At the r²SCAN+U level, monoclinic AcCoSbO₆ (C2, no. 5) shows a nearest neighbours (Co–O) of 1.85 Å, a nearest neighbours (Sb–O) of 1.98 Å and a nearest neighbours (Ac–O) of 2.52 Å.
At the HSE06 level, orthorhombic FrLuCuS₃ (Cmcm, no. 63) shows a sizes of the largest moments within atomic spheres (Cu) of 0.46 μB and a sizes of the largest moments within atomic spheres (S) of 0.14 μB.